Simulation summary

Compound	Symmetry	Method	Result
rhombohedral Mn2 Zr1	R$\bar{3}$m	r²SCAN	unit cell volume (hexagonal axes, 18 atoms) 298.1 Å³
tetragonal MgF$_{2}$	-	PBE+D3(BJ)	conventional cell volume 66.61 Å³; number of atoms in the cell 6; volume per atom 11.10 Å³
tetragonal Bi1 Ti1 Zr1	P4/nmm	GGA-PBEsol	cell volume V (6 atoms) 130.9 Å³
tetragonal In2 Te5	I4/m	LAK	unit cell volume 549.3 Å³; number of atoms in the cell 14; volume per atom 39.23 Å³
tetragonal Ni1 Ta1 Ti2	P4/mmm	PET-OMat-S (machine-learned potential)	unit-cell volume 62.52 Å³; number of atoms in the cell 4; volume per atom 15.63 Å³
triclinic Pb3 Se2 Te4 Zn3	P1	r²SCAN+rVV10	cell volume V (12 atoms) 389.4 Å³
hexagonal B1 Ba1 F10 P1	P$\bar{6}$2m	PET-MAD-S 1.6 (machine-learned potential)	conventional cell volume (39 atoms) 577.8 Å³
Sb4Se3Te3	Pm	MACE-MPA-0+D3(BJ) (machine-learned potential)	cell volume V 608.8 Å³; number of formula units Z 2
tetragonal Cl6 Ir1 K2 Li1	I4/m	r²SCAN	unit cell volume 467.7 Å³; number of formula units Z 2
CsBaSi2NH6F22	P1	r²SCAN	volume of the conventional unit cell (66 atoms) 914.8 Å³; volume per atom 13.86 Å³
trigonal C3 Mo2 Nb3 W1	P3m1	GGA-PBE	unit cell volume 120.1 Å³; number of atoms in the cell 9
cubic Pb3 S4 Sn1	Pm$\bar{3}$m	GGA-PBEsol	volume of the conventional unit cell 201.4 Å³; number of formula units Z 1; volume per atom 25.18 Å³
orthorhombic-I ZrO2	Pbca	r²SCAN	unit cell volume 271.2 Å³; number of formula units Z 8
hexagonal Cr1 N4 V3	P$\bar{6}$m2	GGA-PBE	cell volume 67.60 Å³; number of atoms in the cell 8
hexagonal B1 C2 Ga1 Na2	P$\bar{6}$m2	SevenNet-0 (machine-learned potential)	unit cell volume (6 atoms) 76.84 Å³
Ag2MnInSe4	I-4	r²SCAN+rVV10	conventional cell volume (16 atoms) 416.8 Å³; volume per atom 26.05 Å³
AuAlTeS	Cc	r²SCAN+rVV10	unit cell volume 401.9 Å³; number of formula units Z 4
hexagonal Ag1 Zn2	P6$_{3}$/mmc	HSE	conventional cell volume (Z = 4) 187.5 Å³
monoclinic Ga1 O4 Rb2 Sc1	P2/m	r²SCAN	unit cell volume (Z = 1) 111.1 Å³; volume per atom 13.89 Å³
tetragonal La1 P2 Y1	P4/mmm	GGA-PBEsol	volume of the unit cell (4 atoms) 97.64 Å³; volume per atom 24.41 Å³
Ti4Mn2Zn3C3	C2/c	r²SCAN	unit cell volume 616.8 Å³; number of formula units Z 4
triclinic Nb4 Ta1	P$\bar{1}$	GGA-PBEsol	cell volume V 87.80 Å³; number of formula units Z 1
cubic Ru1 Ti1 V2	F$\bar{4}$3m	r²SCAN	unit cell volume (16 atoms) 221.0 Å³; volume per atom 13.81 Å³
tetragonal Al2 Se2 Te1	I4$_{1}$md	HSE	unit cell volume 578.3 Å³; number of formula units Z 4
Mg3HgS4	Cmmm	TPSS	volume of the conventional unit cell 301.7 Å³; number of formula units Z 2
monoclinic Ba1 O11 Zr5	P2$_{1}$/c	r²SCAN	cell volume V (Z = 4) 1004 Å³
hexagonal Cd1 Ti3	P6$_{3}$/mmc	HSE	unit cell volume (Z = 2) 141.9 Å³; volume per atom 17.74 Å³
tetragonal Al1 Ba2 S6 V1	P4/mmm	GGA-PBE	unit-cell volume (10 atoms) 218.6 Å³
hexagonal Li1 Na1 S2	P6$_{3}$/mmc	r²SCAN	cell volume 154.2 Å³; number of formula units Z 2
double perovskite WCdBa2O6	-	GGA-PBEsol	volume of the unit cell 575.3 Å³; number of formula units Z 4
tetragonal Ag1 Cr2 O8 Sc1	I$\bar{4}$m2	r²SCAN	unit cell volume 298.0 Å³; number of atoms in the cell 24
hexagonal As1 Be1 Na1	P$\bar{6}$m2	GGA-PBEsol	unit cell volume 56.64 Å³; number of formula units Z 1